{"compound": "Y2GaS", "space_group": "Cmcm", "method": "r²SCAN+rVV10", "total magnetic moment [μB per formula unit]": 0.00}
{"compound": "Ni2Ca5B3N5", "space_group": "P4mm", "method": "GGA-PBE", "total spin moment [μB per formula unit]": 0.00}
{"compound": "CaO4", "space_group": "Cmmm", "method": "r²SCAN", "net magnetic moment [μB/formula unit]": 0.00}
{"compound": "AlAu6P3", "space_group": "P-3", "method": "r²SCAN+rVV10", "net moment [μB/formula unit]": 0.00}
{"compound": "CoV", "space_group": "Pm-3m", "method": "LDA", "total magnetic moment [μB/formula unit]": 1.62}
{"compound": "rhombohedral CrCl3", "space_group": "R-3", "method": "HSEsol", "net moment [μB per formula unit]": 3.0}
{"compound": "RhSBr", "space_group": "Pmmn", "method": "rev-vdW-DF2", "magnetic moment [μB per formula unit]": 0.00}
{"compound": "LiSc2SbO6", "space_group": "Pmn21", "method": "r²SCAN", "total spin moment [μB/formula unit]": 0.00}
{"compound": "AuNiCo4", "space_group": "P4/mmm", "method": "PBEsol+SOC", "remark": "another spin order may be lower", "total magnetic moment [μB/formula unit]": 7.19}
{"compound": "Mg2SiO4", "space_group": "I4/mmm", "method": "HSE", "net moment [μB/formula unit]": 0.00}
{"compound": "Li5Te2Br", "space_group": "Imm2", "method": "r²SCAN", "total spin moment per formula unit [μB]": 0.00}
{"compound": "PtCo4Mn", "space_group": "P2/m", "method": "N12", "remark": "another spin order may be lower", "total magnetic moment per formula unit [μB]": 10.14}
{"compound": "NiMnN2", "space_group": "I-42d", "method": "GGA-PBEsol", "total magnetic moment [μB per formula unit]": 0.00}
{"compound": "CuTlCs2SiTe4", "space_group": "P212121", "method": "HSE", "net moment [μB/formula unit]": 0.00}
{"compound": "Cu4Co", "space_group": "C2/m", "method": "LDA", "remark": "another spin order may be lower", "total spin moment [μB/formula unit]": 1.39}
{"compound": "Ir4KSb12", "space_group": "Im-3", "method": "r²SCAN+rVV10", "net magnetic moment per formula unit [μB]": 0.00}
{"compound": "Ni5Pd2Co", "space_group": "C2/m", "method": "HSE", "remark": "another spin order may be lower", "magnetic moment [μB/formula unit]": 6.84}
{"compound": "Cr2O3F3", "space_group": "Fdd2", "method": "r²SCAN+rVV10", "total spin moment [μB/formula unit]": 3.00}
{"compound": "Ca2Tl3VO6", "space_group": "Fddd", "method": "r²SCAN", "total magnetic moment [μB per formula unit]": 0.00}
{"compound": "Zn5TeSe4", "space_group": "I-4", "method": "r²SCAN+rVV10", "total magnetic moment [μB per formula unit]": 0.00}
{"compound": "GaNi2Fe4Ge", "space_group": "P-4m2", "method": "GGA-PBEsol", "remark": "another spin order may be lower", "magnetic moment [μB/formula unit]": 9.66}
{"compound": "K2ZrCl3F3", "space_group": "P-3", "method": "r²SCAN", "net moment [μB/formula unit]": 0.00}
{"compound": "PtCoRhTa", "space_group": "Pmmm", "method": "PBEsol+SOC", "remark": "another spin order may be lower", "magnetic moment per formula unit [μB]": 0.68}
{"compound": "PdErSb", "space_group": "F-43m", "method": "WC", "remark": "other calculations of this phase find no net moment", "magnetic moment [μB per formula unit]": 2.73}
{"compound": "Sn3V12Si", "space_group": "Pmmm", "method": "r²SCAN", "net magnetic moment [μB/formula unit]": 0.00}
{"compound": "Cu3Co3OsNb", "space_group": "P-4m2", "method": "GGA-PBE", "remark": "another spin order may be lower", "net magnetic moment [μB/formula unit]": 3.27}
{"compound": "Al2Ir3La", "space_group": "P6/mmm", "method": "r²SCAN", "total spin moment per formula unit [μB]": 0.00}
{"compound": "BeCu", "space_group": "Pm-3m", "method": "r²SCAN", "magnetic moment [μB/formula unit]": 0.00}
{"compound": "AlBeRh", "space_group": "P4/nmm", "method": "r²SCAN", "magnetic moment per formula unit [μB]": 0.00}
{"compound": "InGa3S6", "space_group": "Pc", "method": "r²SCAN+rVV10", "total magnetic moment per formula unit [μB]": 0.00}
{"compound": "GdB9", "space_group": "P4/mmm", "method": "r²SCAN", "total spin moment [μB per formula unit]": 7.0}
{"compound": "BeNb2BP", "space_group": "P-6m2", "method": "r²SCAN", "net magnetic moment [μB per formula unit]": 0.00}